Computed values

We ran r2SCAN on tetragonal IrAuZn intermetallic (space group P4/nmm, tetragonal) and found that its unscreened plasma energy of free electrons is 5.74 eV, its least unscreened plasma energy over polarisations is 3.74 eV, its plasmonic quality −ε1/ε2 at 633 nm is 0.31, its sunlight absorbed by an opaque piece is 34 %, its daylight through a 10 nm film is 18 % and its width of hyperbolic range is 0.00 eV.

When rhombohedral thallium lead iodide TlPbI3 (space group R-3, rhombohedral) is calculated with PET-OMat-S (machine-learned potential), the energy of formation is -0.8 eV/atom.

When hexagonal Mg2PtIn intermetallic (space group P6_3/mmc, hexagonal) is calculated with r2SCAN, the colour CIELAB (L*) is 80, the colour CIELAB (a*) is -6, the colour CIELAB (b*) is 9 and the colour CIELAB (C*) is 11.

We ran r2SCAN on monoclinic Sc6SbSe3 (space group P2_1/m, monoclinic) and found that its electrons per atom (filled shells, Sc 3d) is 2.0, its band centre from the Fermi level (filled shells, Sc 3d) is -1.97 eV, its electrons per atom (filled shells, Sb 5s) is 1.5, its band centre from the Fermi level (filled shells, Sb 5s) is -10.15 eV, its electrons per atom (filled shells, Sb 5p) is 3.9 and its band centre from the Fermi level (filled shells, Sb 5p) is -3.31 eV.

When the phosphorus vacancy (VP) in orthorhombic Ba5P2O2 (space group Ima2, orthorhombic) is calculated with DD-RSH-CAM (remark: further charges may be stable), the transition level above valence band (+3/+2) is 0.28 eV, the transition level below conduction band (+3/+2) is 1.91 eV, the transition level above valence band (+2/+1) is 1.11 eV, the transition level below conduction band (+2/+1) is 1.08 eV, the transition level above valence band (+1/0) is 1.81 eV and the transition level below conduction band (+1/0) is 0.38 eV.

We ran r2SCAN on rhombohedral Ca2SeS (space group R-3m, rhombohedral) and found that its isochoric specific heat at 298 K is 0.489 J/(g K).

When a fluorine interstitial (F_i) in non-crystalline Al25Si12.5O62.5 (site-averaged, EF − E_VBM = 0, F2 molecules as the reservoir) is calculated with HSE06 (remark: this method failed its lab check; a learned potential made the glass; HSE06 spreads holes too much in silica; the carrier often lies away from the defect), the formation energy (charge 0) is -1.01 eV.

When tetragonal AgGaS2(101) grown on cubic Ge(110) is calculated with r²SCAN+rVV10, the work of separation is 1.07 J/m², the shortest distance across is 2.32 Å and the interface dipole is 0.28 eV.

We ran r2SCAN on tetragonal calcium gold fluoride CaAu2F8 (space group I422, tetragonal) (300 K) and found that its frequency below which heat is carried in 100 nm grains (50%) is 44 cm-1 and its frequency below which heat is carried in 100 nm grains (90%) is 150 cm-1.

We ran HSE06 on sulfur-site nitrogen (NS) in orthorhombic mercury cadmium sulfide HgCdS2 (space group Pmn2_1, orthorhombic) (Wyckoff site 2a, x = 0, y = 0.42, z = 0.12) and found that its transition level above valence band (+3/+2) is 0.23 eV and its transition level below conduction band (+3/+2) is 1.01 eV.

When monoclinic barium aluminum selenide BaAl4Se7 (space group Pc, monoclinic) is calculated with r²SCAN+rVV10, the energy above hull is 14 meV/atom, the cohesive energy is 4.30 eV/atom and the density is 4.22 g/cm³.

When Ag2Se (space group Pn-3m) is calculated with PBEsol, the calculated band gap is 1.4 eV. Measurements on Ag2Se (β) find a band gap of 0.07 eV.

We ran r²SCAN+D3(BJ) on monoclinic Fr4K2I5Br (space group C2/m, monoclinic) (remark: doubtful) and found that its hole mass (harmonic mean over directions) is 1.446 m_e.

When tetragonal bismuth oxide BiO2 (space group P4_2/mnm, tetragonal) is calculated with PET-OMat-S (machine-learned potential), the energy relative to the C2/c structure is 17.02 meV/atom.

We ran r²SCAN and r²SCAN+rVV10 on CaSn3S4 (space group Pm) (remark: signs depend on the cell's orientation) and found that its electrons' part of the Pockels coefficient (r62) is -0.73 pm/V, its electrons' part of the Pockels coefficient (r11) is 2.75 pm/V, its electrons' part of the Pockels coefficient (r53) is -1.23 pm/V, its electrons' part of the Pockels coefficient (r21) is -0.63 pm/V, its electrons' part of the Pockels coefficient (r51) is 2.38 pm/V and its electrons' part of the Pockels coefficient (r33) is -9.14 pm/V.

When tetragonal CaHfIr2 intermetallic (space group P4/mmm, tetragonal) is calculated with r2SCAN, the quadrupole coupling size (Hf) is 220 MHz and the highest NQR line (Hf) is 47.2 MHz.